1. RbMgF3 (P63/mmc): r2SCAN+rVV10 unit cell volume 154.0 Å³, number of atoms in the cell 10, volume per atom 15.40 Å³
2. zinc blende CdS: r²SCAN unit cell volume (8 atoms) 203.7 Å³
3. Fe$_{2}$CrO$_{3}$F$_{3}$ (P$\bar{1}$): r2SCAN+U volume of the unit cell 414.4 Å³, number of atoms in the cell 36
4. SrRh$_{2}$P$_{2}$ (P3$_{2}$21): DFT-LDA conventional cell volume 266.6 Å³, number of formula units Z 3, volume per atom 17.77 Å³
5. Ba$_{2}$Pd$_{4}$AuP$_{3}$ (P$\bar{4}$m2): AM05 unit cell volume (Z = 1) 192.4 Å³
6. K2PdO3 (C2/m): r2SCAN+rVV10 unit cell volume (Z = 4) 332.1 Å³, volume per atom 13.84 Å³
7. Zn$_{2}$InN (P6$_{3}$/mmc): r²SCAN volume of the conventional unit cell (8 atoms) 122.3 Å³
8. rock-salt CaO (Fm-3m): GGA-PBEsol unit-cell volume 108.9 Å³, number of atoms in the cell 8
9. dhcp Al (P63/mmc): revPBE unit cell volume (4 atoms) 65.55 Å³
10. Ba$_{2}$HfZrN$_{4}$ (I$\bar{4}$): OFR2 volume of the conventional unit cell (16 atoms) 301.5 Å³
11. Mo2CuRh (P4/mmm): r²SCAN unit cell volume 56.17 Å³, number of formula units Z 1, volume per atom 14.04 Å³
12. Ta$_{3}$Ga$_{2}$B$_{2}$ (Immm): PET-OMAD-S (machine-learned potential) volume of the unit cell 181.9 Å³, number of formula units Z 2
13. Y$_{2}$Se$_{3}$ (C2/c): r2SCAN+SOC cell volume 578.8 Å³, number of atoms in the cell 20, volume per atom 28.94 Å³
14. Y$_{2}$MgGe$_{2}$ (P4/mbm): r²SCAN unit-cell volume 223.4 Å³, number of formula units Z 2, volume per atom 22.34 Å³
15. Ru$_{3}$Co$_{3}$Al$_{2}$ (P$\bar{6}$m2): GGA-PBEsol unit cell volume (8 atoms) 99.13 Å³
16. Al$_{2}$RuFeO$_{6}$ (C2/m): GGA-PBE unit cell volume 242.2 Å³, number of formula units Z 2